r2SCAN meta-GGA run on NiMnS₂ (space group P6₃mc) finished: conventional cell volume = 123.4 Å³, number of atoms in the cell = 8